Calculated properties

At the r²SCAN level, Ca2AlNbO6 (space group P21/c, no. 14) shows a strongest IR peak position of 299 cm^-1, a band strength A of the most intense IR absorption of 1346 km/mol, a total IR intensity of 11705 km/mol and a highest infrared-active longitudinal optical mode frequency of 798 cm^-1.
At the DD-RSH-CAM level, LaZrSbO6 (space group P312, no. 149) shows a computed minimum vertical band gap of 6.609 eV.
According to r2SCAN+rVV10, SrCaMnTe3 (space group Cmcm, no. 63) has a mean net atomic charge of Sr from Bader analysis of 1.51 e, a mean net atomic charge of Ca from Bader analysis of 1.46 e, a mean net atomic charge of Mn from Bader analysis of 0.86 e and a mean net atomic charge of Te from Bader analysis of -1.28 e.
According to r²SCAN, Ca2AgGa (space group Fm-3m, no. 225) has an absorption cross section per particle volume (C_abs/V) for a small sphere immersed in water, 400 to 700 nm of 31 μm²/μm³ and an absorption cross section per particle volume (C_abs/V) for a small sphere immersed in water, 700 to 1350 nm of 7.9 μm²/μm³.